Computed values

r2SCAN+rVV10 shifted to the HSE06 gap predicts that C3H6BrLiN2 (space group P2_1/c) has a refractive index at long wavelengths of 1.61, an electronic permittivity of 2.58, a refractive index at 589 nm of 1.63, a birefringence at long wavelengths of 0.149, a birefringence at 589 nm of 0.159 and a Abbe number of 45.

r2SCAN shifted to the HSE06 gap predicts that rocksalt-derived Mg2NbN3 (space group C2/m) has a refractive index at long wavelengths of 2.83, an electronic permittivity of 7.99, a refractive index at 589 nm of 3.11, a birefringence at long wavelengths of 0.224, a birefringence at 589 nm of 0.281 and an onset of direct absorption at 1 per μm of 2.78 eV.

r2SCAN+rVV10 shifted to the HSE06 gap gives C10H12BN3O2 (space group Pc) a refractive index at long wavelengths of 1.80, an electronic permittivity of 3.24, a refractive index at 589 nm of 1.86, a birefringence at long wavelengths of 0.308, a birefringence at 589 nm of 0.377 and a Abbe number of 17.

r2SCAN shifted to the HSE06 gap + spin-orbit coupling predicts that K4PbU3O12 (space group Im-3m) has a refractive index at long wavelengths of 2.04, an electronic permittivity of 4.17, a refractive index at 589 nm of 2.11, a Abbe number of 19, an onset of direct absorption at 1 per μm of 3.53 eV and a calculated onset above band gap of 0.44 eV.

r2SCAN+rVV10 shifted to the HSE06 gap predicts that C9H13NO10 (space group P-1) has a refractive index at long wavelengths of 1.63, an electronic permittivity of 2.66, a refractive index at 589 nm of 1.65, a birefringence at long wavelengths of 0.299, a birefringence at 589 nm of 0.319 and a Abbe number of 39.

r2SCAN+rVV10 shifted to the HSE06 gap gives C13H11F6N4P (space group P2_1/m) a refractive index at long wavelengths of 1.73, an electronic permittivity of 2.98, a refractive index at 589 nm of 1.77, a birefringence at long wavelengths of 0.415, a birefringence at 589 nm of 0.478 and a Abbe number of 21.

r2SCAN shifted to the HSE06 gap + spin-orbit coupling predicts that K2Pb(CO3)2 (space group R-3m) has a refractive index at long wavelengths of 1.74, an electronic permittivity of 3.03, a refractive index at 589 nm of 1.78, a birefringence at long wavelengths of 0.153, a birefringence at 589 nm of 0.175 and a Abbe number of 26.

r2SCAN shifted to the HSE06 gap predicts that PbEr2S4 (space group Pnma) has a refractive index at long wavelengths of 2.62, an electronic permittivity of 6.87, a refractive index at 589 nm of 2.80, a birefringence at long wavelengths of 0.024, a birefringence at 589 nm of 0.022 and a Abbe number of 12.

r2SCAN shifted to the HSE06 gap gives AgInF4 (space group Cmmm) a refractive index at long wavelengths of 1.55, an electronic permittivity of 2.40, a refractive index at 589 nm of 1.57, a birefringence at long wavelengths of 0.044, a birefringence at 589 nm of 0.048 and a Abbe number of 31.

r2SCAN shifted to the HSE06 gap gives KRhPbH6 (space group F-43m) a refractive index at long wavelengths of 2.28, an electronic permittivity of 5.21, a refractive index at 589 nm of 2.41, a Abbe number of 13, an onset of direct absorption at 1 per μm of 3.06 eV and a calculated onset above band gap of 0.24 eV.

r2SCAN+rVV10 shifted to the HSE06 gap predicts that C8H7FO3 (space group C2) has a refractive index at long wavelengths of 1.69, an electronic permittivity of 2.85, a refractive index at 589 nm of 1.72, a birefringence at long wavelengths of 0.290, a birefringence at 589 nm of 0.322 and a Abbe number of 28.

r2SCAN+U shifted to the HSE06 gap predicts that MoP2O7 (space group P2_1) has a refractive index at long wavelengths of 1.79, an electronic permittivity of 3.20, a refractive index at 589 nm of 2.03, a birefringence at long wavelengths of 0.119, a birefringence at 589 nm of 0.389 and an onset of direct absorption at 1 per μm of 2.13 eV.